DFT results

Calculations on Ag3 Cu2 Ga1 Pd2 in Pmmm, no. 47 with PET-OMat-S (machine-learned potential) yield a cell volume V (Z = 1) of 122.5 Å³.
With MACE-MPA-0 (machine-learned potential), we obtain for Cd2 S1 Se2 Zn1 in Imm2, no. 44 a cell volume V (Z = 2) of 317.7 Å³.